[r²SCAN with HSE06 band edges] Na3SbO3 (I-43m), antimony vacancy (V(Sb)), under the most favorable growth conditions for the defect (remark: further charges may be stable): formation energy at the VBM for charge state +2 = 4.28 eV, formation energy at the VBM for charge state +1 = 4.22 eV, formation energy at the VBM for charge state 0 = 5.57 eV, formation energy at the VBM for charge state -1 = 7.19 eV, formation energy at the VBM for charge state -2 = 9.74 eV, formation energy at the VBM for charge state -3 = 13.06 eV
[DFT-r2SCAN] Ca16CuSi7O32 (P1): bulk modulus K = 107 GPa
[DFT-r2SCAN] Hf3TiFe8 (R3m), +1.5% biaxial strain in the (10-10) plane (remark: doubtful): volume = 14 A^3/atom
[r²SCAN+U] Rb2Co2O3 (Pnma): slope of E_g versus pressure = 5.1 meV/GPa, calculated volumetric deformation potential of the energy gap = -0.18 eV, calculated dE_g^dir/d ln V = -0.18 eV, fractional change in magnetic moment per fractional change in volume = 0.12, bulk modulus under hydrostatic loading = 35.2 GPa
[DFT-HSE06] Fr2AgAlI6 (Fm-3m): calculated bandgap energy = 0.8 eV
[r²SCAN+rVV10 with HSE06 band edges] RbDyS2 (R-3m), barium-on-rubidium substitution (Ba(Rb)), under the most favorable growth conditions for the defect: formation energy at the VBM for charge state +1 = -2.45 eV, formation energy at the VBM for charge state 0 = 0.68 eV
[DFT-r2SCAN] CeNi9In2 (P4/mbm): E_f = -0.2 eV atom⁻¹
[DFT-r2SCAN] Pt3Zn7 (C2/m): Pt–Zn nearest-neighbor distance = 2.62 Å, Zn–Zn nearest-neighbor distance = 2.67 Å
[r²SCAN+rVV10 with HSE06 band edges] 3R-molybdenum ditelluride (R3m), antisite molybdenum on the tellurium sublattice (Mo(Te)), at (0, 0, 0.42) on Wyckoff site 3a, growth optimized to form this defect (remark: further charges may be stable): ΔH_f (E_F = E_VBM + E_g/2) = 3.92 eV
[DFT-r2SCAN] Sr6MgRu2O12 (C2/m), temp. 300 K: median MFP of heat-carrying phonons = 30 nm, median group velocity of heat-carrying phonons = 3.3 km/s, median relaxation time τ of the heat carriers = 9.5 ps
[r²SCAN+rVV10] Li2Ba2USe5 (C2/m): electron effective mass = 8.00 mₑ
[BEEF-vdW] Sr2Pd4BiSb (C2/c) (remark: doubtful: it includes the strain energy of another functional's geometry): mixing enthalpy with respect to Pmmn SrPd2Bi and Pmmn SrPd2Sb = -1.309 meV per atom
[DFT-r2SCAN] SrCa2Y (P4/mmm): Sr atomic magnetic moment μ(Sr) = -0.07 μ_B, Ca atomic magnetic moment μ(Ca) = 0.06 μ_B, Y atomic magnetic moment μ(Y) = 0.45 μ_B
[r²SCAN+rVV10] CuGa2Se3I (Cm): electron m* (∥ b) = 0.16 mₑ, effective electron mass at 3° to the c direction = 0.22 mₑ, effective mass of conduction electrons along a direction inclined 3° to the reciprocal lattice vector a* = 0.29 mₑ
[r²SCAN+rVV10 shifted to the HSE06 gap] Ba2ZnHfSe5 (Cmc2_1): real part of the refractive index for E ∥ a at 589 nm = 2.90, refractive index n_b at 589 nm = 2.81, refractive index at 589 nm for light polarized along c = 2.69
[DFT-r2SCAN] HfMnAu4 (P4/mmm): absolute value of the nuclear quadrupole coupling constant of manganese = 5.06 MHz, highest ν_NQR(Mn) = 1.52 MHz
[r²SCAN+rVV10] film of rhombohedral Cr2O3(01-12) on monoclinic AlGa3N4(010) [wurtzite (11-20)]: interfacial work of separation = 3.11 J/m2, minimum distance across the interface d_min = 1.87 Å, interface dipole Δ = -0.15 eV
[DFT-r2SCAN] VRuRhPt (Pmmm): ε_1 at 633 nm = -5.5, imaginary part of the relative permittivity at 633 nm = 58
[r²SCAN + spin-orbit coupling] TlZr2TaO8 (Cmmm): magnitude of the valence-band spin splitting = 0.00 meV, valence-band linear Rashba/Dresselhaus spin-splitting coefficient = 0.00 eV Å, spin splitting Δ_CB = 0.00 meV, spin-splitting coefficient α_CB = 0.00 eV Å
[DFT-r2SCAN] Rb2Si2O5 (rubidium disilicate) (P2_1/c): E_f = -2.7 eV atom⁻¹; vs experiment: Rb2Si2O5 (phase not stated): formation enthalpy -564.7 kcal/mol (single crystal, 298 K)
[DFT-r2SCAN] CuAlCl4 (cuprous aluminum tetrachloride) (P-42c): number of electrons in occupied 3d states per Cu atom = 9.9, occupied Cu 3d band center relative to the valence band maximum = -0.39 eV, number of electrons in occupied 3p states per Al atom = 1.5, number of electrons in occupied 3p states per Cl atom = 5.5, occupied Cl 3p band center relative to the valence band maximum = -4.12 eV
[DFT-HSE06] 4H-SiC (P63mc), Ti on Si's site next to interstitial O: metastable charge-state transition level (0/-) referenced to the VBM = 3.13 eV, metastable charge-state transition level (0/-) under the CBM = 0.01 eV, metastable charge-state transition level (-/2-) referenced to the VBM = 2.00 eV, metastable charge-state transition level (-/2-) under the CBM = 1.14 eV
[r²SCAN+rVV10] LiSbO2 (P2_1/c), 121Sb Mössbauer spectrum: mean isomer shift δ with respect to InSb = -1.56 mm/s
[DFT-r2SCAN] Mg2C3 (magnesium sesquicarbide) (C2/m): vibrational free energy F_vib at T = 50 K = 93 meV per atom, vibrational free energy F_vib at T = 100 K = 93 meV per atom, vibrational free energy F_vib at T = 200 K = 87 meV per atom, vibrational free energy F_vib at T = 298 K = 75 meV per atom, vibrational free energy F_vib at T = 600 K = 5 meV per atom, vibrational free energy F_vib at T = 1000 K = -139 meV per atom